Calculated properties

When Ta2AgO6 in P4/mmm is calculated with DFT-r2SCAN, the energy above hull (E_hull) is 124 meV atom⁻¹, the cohesive energy Ec is 6.31 eV per atom, the density of states at the Fermi energy is 0.51 per eV per atom, the Sommerfeld constant without mass enhancement is 10.80 mJ/(mol K²), the crystallographic density Dx is 7.72 g/cm^3 and the energy of formation including the spin-orbit interaction is -2.328 eV per atom.
We ran r2SCAN+DMFT at 600 K with a fixed double counting on FeGaAl in Pmmm and found that its magnetic-ion contribution to the states at the poorer edge of the DMFT gap (0 if there is no gap or a wide band sets it) is 0.00 % and its electronic heat capacity coefficient by DMFT is 12.87 mJ/(mol K²).
When RhSrSi in P2_13 is calculated with DFT-r2SCAN, the energy above hull (E_hull) is 71 meV atom⁻¹, the cohesive energy Ec is 4.74 eV per atom, the density of states at the Fermi energy is 0.80 per eV per atom, the Sommerfeld constant without mass enhancement is 5.67 mJ/(mol K²) and the crystallographic density Dx is 5.36 g/cm^3.
We ran DFT-r2SCAN on ScTa4S8 in P63/mmc and found that its energy above hull (E_hull) is 0.0 meV atom⁻¹, its cohesive energy Ec is 6.06 eV per atom, its density of states at the Fermi energy is 0.34 per eV per atom, its Sommerfeld constant without mass enhancement is 10.5 mJ/(mol K²), its crystallographic density Dx is 6.83 g/cm^3 and its energy of formation including the spin-orbit interaction is -1.474 eV per atom.